DFT results

KSi2As2 in Immm, No. 71 / r2SCAN+rVV10 / conventional cell volume 1083 Å³ / number of formula units Z 8
ZnIn2GeN4 in I-42m, No. 121 / DFT (PBEsol) / unit cell volume (16 atoms) 212.9 Å³